Formula, Symmetry, System, Functional, Lowest zone-centre optic mode frequency (negative when imaginary) [cm-1]
rhombohedral Cd5S2Se2Te, "R3m, #160", -, PET-OMat-S (machine-learned potential), 15.47
tetragonal AuIrHf4, "P4/mmm, #123", +1% uniaxial strain along [001], PBEsol, 64.43
tetragonal TiHfGe, "I4/mmm, #139", -, HSE12s, 95.34
Zn2SSe, P-4m2, at 4.5 GPa, r2SCAN, 60.01